DFT results

ZrSnP2O8 (#12)
functional: r2SCAN meta-GGA
shear modulus: 37.5 GPa
modulus of elasticity in tension: 94.2 GPa
Poisson coefficient: 0.26
theoretical density: 3.95 g/cm3
modulus of hydrostatic compression: 53.2 GPa
universal anisotropy factor AU: 1.3

CoRh2Sb (#139)
functional: r2SCAN meta-GGA
shear modulus: 84.1 GPa
modulus of elasticity in tension: 221 GPa
Poisson coefficient: 0.32
theoretical density: 11 g/cm3
modulus of hydrostatic compression: 201 GPa
universal anisotropy factor AU: 0.33

La4SbO4I (C2/m)
functional: r2SCAN meta-GGA
shear modulus: 33 GPa
modulus of elasticity in tension: 86 GPa

VAgCl5 (#2)
functional: r2SCAN meta-GGA
shear modulus: 6 GPa
modulus of elasticity in tension: 16 GPa

Y6Zn23 (Fm-3m)
functional: r2SCAN meta-GGA
shear modulus: 47.4 GPa
modulus of elasticity in tension: 120 GPa
Poisson coefficient: 0.26
theoretical density: 6.82 g/cm3
modulus of hydrostatic compression: 84.4 GPa
universal anisotropy factor AU: 0.27

Nb3VO5 (P-1)
functional: r2SCAN+U
shear modulus: 62 GPa
modulus of elasticity in tension: 155 GPa

Cu2ErSi2 (#139)
functional: r2SCAN meta-GGA
shear modulus: 80.4 GPa
modulus of elasticity in tension: 200 GPa
Poisson coefficient: 0.24
theoretical density: 7.62 g/cm3
modulus of hydrostatic compression: 129 GPa
universal anisotropy factor AU: 0.15

Fe3MnB4 (#6)
functional: r2SCAN meta-GGA
shear modulus: 169 GPa
modulus of elasticity in tension: 403 GPa

BaSiO3 (Pnma)
functional: r2SCAN+rVV10
shear modulus: 28 GPa
modulus of elasticity in tension: 72 GPa

Hf2ON2 (#1)
functional: r2SCAN meta-GGA
shear modulus: 108 GPa
modulus of elasticity in tension: 280 GPa
Poisson coefficient: 0.29
theoretical density: 10.5 g/cm3
modulus of hydrostatic compression: 226 GPa
universal anisotropy factor AU: 0.02

Zr2AsN2 (#15)
functional: r2SCAN meta-GGA
shear modulus: 51 GPa
modulus of elasticity in tension: 136 GPa

WTiN2 (#7)
functional: r2SCAN meta-GGA
shear modulus: 275 GPa
modulus of elasticity in tension: 655 GPa

NiCo5 (#38)
functional: r2SCAN meta-GGA
shear modulus: 90.5 GPa
modulus of elasticity in tension: 240 GPa
Poisson coefficient: 0.32
theoretical density: 9.22 g/cm3
modulus of hydrostatic compression: 227 GPa
universal anisotropy factor AU: 0.52

FeZrB4 (#65)
functional: r2SCAN meta-GGA
shear modulus: 203 GPa
modulus of elasticity in tension: 468 GPa
Poisson coefficient: 0.15
theoretical density: 5.98 g/cm3
modulus of hydrostatic compression: 219 GPa
universal anisotropy factor AU: 0.19

palladium pyrophosphate (#12)
functional: r2SCAN meta-GGA
shear modulus: 36.8 GPa
modulus of elasticity in tension: 95.4 GPa
Poisson coefficient: 0.29
theoretical density: 4.60 g/cm3
modulus of hydrostatic compression: 44.7 GPa
universal anisotropy factor AU: 15

Al2ZnPtLa (#129)
functional: r2SCAN meta-GGA
shear modulus: 37.9 GPa
modulus of elasticity in tension: 101 GPa
Poisson coefficient: 0.33
theoretical density: 7.57 g/cm3
modulus of hydrostatic compression: 97.0 GPa
universal anisotropy factor AU: 0.41

CaPt2AlSi (P4/nmm)
functional: r2SCAN meta-GGA
shear modulus: 22 GPa
modulus of elasticity in tension: 61 GPa

SnNi5S (#123)
functional: r2SCAN meta-GGA
shear modulus: 60.4 GPa
modulus of elasticity in tension: 163 GPa
Poisson coefficient: 0.35
theoretical density: 8.63 g/cm3
modulus of hydrostatic compression: 181 GPa

Zr2Co2In (P4/mbm)
functional: r2SCAN meta-GGA
shear modulus: 61 GPa
modulus of elasticity in tension: 157 GPa

fluoborite (Mg3BO3F3)
functional: r2SCAN+rVV10
shear modulus: 68 GPa
modulus of elasticity in tension: 171 GPa

CdGa2SnAs4 (I-42m)
functional: DFT (PBEsol)
shear modulus: 31 GPa
modulus of elasticity in tension: 80 GPa

GaZn3Pd4La2 (#115)
functional: r2SCAN meta-GGA
shear modulus: 12.1 GPa
modulus of elasticity in tension: 35.0 GPa
Poisson coefficient: 0.44
theoretical density: 8.31 g/cm3
modulus of hydrostatic compression: 98.6 GPa
universal anisotropy factor AU: 2.8

W4Cr3 (P6/mmm)
functional: r2SCAN meta-GGA
shear modulus: 109 GPa
modulus of elasticity in tension: 293 GPa
Poisson coefficient: 0.34
theoretical density: 15 g/cm3
modulus of hydrostatic compression: 305 GPa
universal anisotropy factor AU: 0.35

PtBaP (#198)
functional: r2SCAN meta-GGA
shear modulus: 33.2 GPa
modulus of elasticity in tension: 88.5 GPa
Poisson coefficient: 0.33
theoretical density: 8.51 g/cm3
modulus of hydrostatic compression: 87.7 GPa
universal anisotropy factor AU: 0.40

NiNbB3 (#63)
functional: r2SCAN meta-GGA
shear modulus: 131 GPa
modulus of elasticity in tension: 341 GPa
Poisson coefficient: 0.30
theoretical density: 6.93 g/cm3
modulus of hydrostatic compression: 282 GPa

ZnRbCl3 (#36)
functional: r2SCAN+rVV10
shear modulus: 7 GPa
modulus of elasticity in tension: 17 GPa

RhZnSr3O6 (#167)
functional: r2SCAN meta-GGA
shear modulus: 53.1 GPa
modulus of elasticity in tension: 139 GPa
Poisson coefficient: 0.30
theoretical density: 5.90 g/cm3
modulus of hydrostatic compression: 118 GPa
universal anisotropy factor AU: 0.49

WBeO3 (#14)
functional: r2SCAN meta-GGA
shear modulus: 145.3 GPa
modulus of elasticity in tension: 368 GPa

Zn2Au4Cu3 (#12)
functional: r2SCAN meta-GGA
shear modulus: 37.6 GPa
modulus of elasticity in tension: 104 GPa
Poisson coefficient: 0.38
theoretical density: 13.9 g/cm3
modulus of hydrostatic compression: 148 GPa
universal anisotropy factor AU: 1.1

Li3F2 (#166)
functional: r2SCAN+rVV10
shear modulus: 22 GPa
modulus of elasticity in tension: 56 GPa

Co3MnNb2 (#194)
functional: r2SCAN meta-GGA
shear modulus: 72 GPa

PdLa (#63)
functional: r2SCAN meta-GGA
shear modulus: 18 GPa
modulus of elasticity in tension: 49 GPa